First-principles data

Y$_4$AsN$_3$ (Pm$\bar{3}$m) by r2SCAN -> unit cell volume (8 atoms) 139.3 Å³
MgCdAs$_4$ (P2$_1$/c) by r2SCAN -> conventional cell volume 652.3 Å³, number of formula units Z 4, volume per atom 27.18 Å³
W$_2$CoPt$_9$ (P4/mmm) by PBEsol -> unit cell volume 177.2 Å³, number of atoms in the cell 12
Ag2InRhF8 (P2) by r²SCAN+rVV10 -> volume of the unit cell 174.5 Å³, number of atoms in the cell 12, volume per atom 14.54 Å³
RbCs$_4$F$_5$ (C2/m) by HSE06 -> unit cell volume 538.2 Å³, number of formula units Z 2
K$_2$Sn$_2$Ge$_2$O$_7$ (P$\bar{3}$m1) by r2SCAN -> conventional cell volume (Z = 1) 221.1 Å³
Ca$_4$Hf$_3$ZrTe$_{12}$ (P$\bar{1}$) by PET-MAD-S 1.6 (machine-learned potential) -> unit cell volume 621.6 Å³, number of formula units Z 1
Al$_7$AsTe$_{16}$O$_{44}$ (P1) by r²SCANh -> volume of the unit cell 985.3 Å³, number of formula units Z 1, volume per atom 14.49 Å³
lanthanum hexaboride (Pm$\bar{3}$m) by SevenNet-l3i5 (machine-learned potential) -> unit cell volume 71.76 Å³, number of formula units Z 1
Ti2Ta2Nb5 (P-1) by r2SCAN -> unit cell volume (9 atoms) 160.3 Å³
ScRuSn (Cmcm) by r2SCAN -> volume of the unit cell (12 atoms) 229.9 Å³, volume per atom 19.16 Å³
V$_4$OF$_{11}$ (C2) by r²SCAN+U -> unit cell volume (64 atoms) 800.6 Å³, volume per atom 12.51 Å³
potassium tetrasulfide (I$\bar{4}$2d) by r²SCAN+rVV10 -> conventional cell volume (48 atoms) 1334 Å³
CdZnNI (Pnma) by r2SCAN -> volume of the conventional unit cell (16 atoms) 365.6 Å³, volume per atom 22.85 Å³
NaAuH$_2$ (R$\bar{3}$m) by r2SCAN -> volume of the conventional unit cell (hexagonal axes, 12 atoms) 173.4 Å³
EuAg2SnS4 (I222) by r2SCAN -> cell volume V 377.4 Å³, number of formula units Z 2, volume per atom 23.59 Å³